r²SCAN gives Mn2CoB2 (Cmmm) an E above hull of 39 meV per atom, an E_coh per atom of 5.09 eV/atom, a DOS at the Fermi level of 0.34 per eV per atom, an unrenormalized Sommerfeld coefficient γ0 of 4.05 mJ/(mol K²) and a ρ_calc of 6.89 g/cm^3.

r²SCAN predicts that Mg₃NiIr₂In₃ (P6̄2m) has an E above hull of 73 meV per atom, an E_coh per atom of 3.75 eV/atom, a DOS at the Fermi level of 0.40 per eV per atom, an unrenormalized Sommerfeld coefficient γ0 of 8.46 mJ/(mol K²), a ρ_calc of 9.15 g/cm^3 and a heat of formation with spin-orbit effects included of -0.272 eV/atom.

r²SCAN gives Ca3Ag2Si4 (C2/m) an E above hull of 51 meV per atom, an E_coh per atom of 3.85 eV/atom, a DOS at the Fermi level of 0.38 per eV per atom, an unrenormalized Sommerfeld coefficient γ0 of 8.10 mJ/(mol K²) and a ρ_calc of 3.79 g/cm^3.

r²SCAN gives LiNp2F8 (C2/m) an E above hull of 54 meV per atom, an E_coh per atom of 5.47 eV/atom, a DOS at the Fermi level of 0.64 per eV per atom, an unrenormalized Sommerfeld coefficient γ0 of 16.5 mJ/(mol K²), a ρ_calc of 6.40 g/cm^3 and a heat of formation with spin-orbit effects included of -3.870 eV/atom.